Calculated properties

At the r2SCAN+rVV10 level, Tl2ZnF4 in No. 139 shows a ΔEf of -2.24 eV per atom. At the r2SCAN+rVV10 level, C16H8O10Sc2 in No. 98 shows an average atomic basin volume of scandium from Bader analysis of 8.5 Å^3, an average atomic basin volume of hydrogen from Bader analysis of 5.6 Å^3, an average atomic basin volume of carbon from Bader analysis of 9.5 Å^3 and an average atomic basin volume of oxygen from Bader analysis of 16.9 Å^3. At the PET-OMAD-S (machine-learned potential) level, CuAgZnTiS4 in No. 82 shows a ΔEf of -0.72 eV per atom. According to r2SCAN+rVV10, C15H13ClN2O in P21 has a ΔE(VB1–VB2) of 0.00 eV.